compound, space group, functional, resistivity ρ at 300 K [μΩ-cm]
Zr2Mg, I4/mmm, PBEsol, 26.8
GeP3, R-3m, r2SCAN, 21.0